vanadium monoxide (Pmmn) by r²SCAN+rVV10 → largest atom-resolved magnetic moment 2.03 Bohr magnetons, saturation magnetization 0.00 T, energy of the lowest non-ferromagnetic order relative to the ferromagnetic state -477 meV per magnetic atom
LiV2Cl6 (Pnnm) by r²SCAN → largest atom-resolved magnetic moment 2.13 Bohr magnetons, saturation magnetization 0.32 T, abs((N_↑ − N_↓)/(N_↑ + N_↓)) at E$_{F}$ 100 %, energy of the lowest non-ferromagnetic order relative to the ferromagnetic state 14 meV per magnetic atom
NaBa2PuO6 (P21/c) by r²SCAN (remark: the magnetic order is undecided) → largest atom-resolved magnetic moment 1.16 Bohr magnetons, saturation magnetization 0.00 T, energy of the lowest non-ferromagnetic order relative to the ferromagnetic state 0.0 meV per magnetic atom
Ac2VTcO6 (P21/c) by r²SCAN → largest atom-resolved magnetic moment 1.80 Bohr magnetons, saturation magnetization 0.00 T, energy of the lowest non-ferromagnetic order relative to the ferromagnetic state -267 meV per magnetic atom
VCaN$_{2}$ (P4/nmm) by r²SCAN → largest atom-resolved magnetic moment 0.73 Bohr magnetons, saturation magnetization 0.23 T, abs((N_↑ − N_↓)/(N_↑ + N_↓)) at E$_{F}$ 100 %, energy of the lowest non-ferromagnetic order relative to the ferromagnetic state 0.7 meV per magnetic atom
GdS2 (P21/c) by r²SCAN+rVV10 → largest atom-resolved magnetic moment 6.97 Bohr magnetons, saturation magnetization 0.00 T, energy of the lowest non-ferromagnetic order relative to the ferromagnetic state -3 meV per magnetic atom
Mn(SeO3)2 (P21/c) by r²SCAN+U+rVV10 → largest atom-resolved magnetic moment 2.61 Bohr magnetons, saturation magnetization 0.29 T, energy of the lowest non-ferromagnetic order relative to the ferromagnetic state 3 meV per magnetic atom
Ni$_{2}$SrF$_{6}$ (Fm$\bar{3}$m) by r²SCAN+U → largest atom-resolved magnetic moment 1.72 Bohr magnetons, saturation magnetization 0.00 T, energy of the lowest non-ferromagnetic order relative to the ferromagnetic state -84 meV per magnetic atom
MnAg$_{2}$F$_{6}$ (P4$_{2}$/mnm) by PBE → largest atom-resolved magnetic moment 2.44 Bohr magnetons, saturation magnetization 0.25 T, energy of the lowest non-ferromagnetic order relative to the ferromagnetic state 1 meV per magnetic atom
VCuF$_{7}$ (C2/m) by r²SCAN+U → largest atom-resolved magnetic moment 0.72 Bohr magnetons, saturation magnetization 0.00 T, energy of the lowest non-ferromagnetic order relative to the ferromagnetic state -92 meV per magnetic atom
Li3V2O5 (P-1) by r²SCAN+U → largest atom-resolved magnetic moment 1.44 Bohr magnetons, saturation magnetization 0.00 T, energy of the lowest non-ferromagnetic order relative to the ferromagnetic state -21 meV per magnetic atom
CsMnPdCl5 (Imma) by PBE → largest atom-resolved magnetic moment 4.26 Bohr magnetons, saturation magnetization 0.00 T, energy of the lowest non-ferromagnetic order relative to the ferromagnetic state -44 meV per magnetic atom
TiIBr$_{2}$ (Cmcm) by r²SCAN+D4 (remark: the magnetic order is undecided) → largest atom-resolved magnetic moment 0.90 Bohr magnetons, saturation magnetization 0.09 T, energy of the lowest non-ferromagnetic order relative to the ferromagnetic state 1 meV per magnetic atom
CrK$_{2}$Te$_{2}$ (C2/m) by r²SCAN → largest atom-resolved magnetic moment 3.68 Bohr magnetons, saturation magnetization 0.26 T, abs((N_↑ − N_↓)/(N_↑ + N_↓)) at E$_{F}$ 100 %
Ta$_{2}$Hf$_{3}$Mn$_{2}$O$_{13}$ (C2/m) by PBE → largest atom-resolved magnetic moment 4.04 Bohr magnetons, saturation magnetization 0.00 T, energy of the lowest non-ferromagnetic order relative to the ferromagnetic state -30 meV per magnetic atom
Ti$_{2}$LaSrO$_{6}$ (I$\bar{4}$2m) by r²SCAN (remark: the magnetic order is undecided) → largest atom-resolved magnetic moment 0.11 Bohr magnetons, saturation magnetization 0.03 T, abs((N_↑ − N_↓)/(N_↑ + N_↓)) at E$_{F}$ 7 %, energy of the lowest non-ferromagnetic order relative to the ferromagnetic state 2 meV per magnetic atom
CrPrSrO$_{4}$ (I4mm) by r²SCAN+U (remark: 4f moments left out) → largest atom-resolved magnetic moment 2.32 Bohr magnetons, saturation magnetization 0.00 T, energy of the lowest non-ferromagnetic order relative to the ferromagnetic state -82 meV per magnetic atom
EuSbS$_{2}$F (P4/nmm) by r²SCAN+rVV10 (remark: the magnetic order is undecided) → largest atom-resolved magnetic moment 6.55 Bohr magnetons, saturation magnetization 0.76 T, abs((N_↑ − N_↓)/(N_↑ + N_↓)) at E$_{F}$ 79 %, energy of the lowest non-ferromagnetic order relative to the ferromagnetic state 0.0 meV per magnetic atom
EuB$_{2}$O$_{3}$F$_{2}$ (P2$_{1}$) by r²SCAN (remark: the magnetic order is undecided) → largest atom-resolved magnetic moment 6.77 Bohr magnetons, saturation magnetization 1.03 T, energy of the lowest non-ferromagnetic order relative to the ferromagnetic state 0.0 meV per magnetic atom
CuMnLaGe$_{2}$ (Cccm) by r²SCAN → largest atom-resolved magnetic moment 3.61 Bohr magnetons, saturation magnetization 0.00 T, abs((N_↑ − N_↓)/(N_↑ + N_↓)) at E$_{F}$ 0.0 %, energy of the lowest non-ferromagnetic order relative to the ferromagnetic state -86 meV per magnetic atom
ordered K$_{1.5}$Na$_{0.5}$FeO$_{4}$ (P$\bar{3}$m1) by r²SCAN+U → largest atom-resolved magnetic moment 1.41 Bohr magnetons, saturation magnetization 0.00 T, energy of the lowest non-ferromagnetic order relative to the ferromagnetic state -2 meV per magnetic atom
Cr$_{2}$SeS$_{2}$ (P$\bar{1}$) by r²SCAN → largest atom-resolved magnetic moment 2.71 Bohr magnetons, saturation magnetization 0.00 T, energy of the lowest non-ferromagnetic order relative to the ferromagnetic state -8 meV per magnetic atom
MnLiGe (P6$_{3}$/mmc) by r²SCAN → largest atom-resolved magnetic moment 3.87 Bohr magnetons, saturation magnetization 0.99 T, abs((N_↑ − N_↓)/(N_↑ + N_↓)) at E$_{F}$ 24 %, energy of the lowest non-ferromagnetic order relative to the ferromagnetic state 62 meV per magnetic atom
CePt2 (Fd-3m) by PBE → largest atom-resolved magnetic moment 0.78 Bohr magnetons, saturation magnetization 0.16 T, abs((N_↑ − N_↓)/(N_↑ + N_↓)) at E$_{F}$ 79 %, energy of the lowest non-ferromagnetic order relative to the ferromagnetic state 11 meV per magnetic atom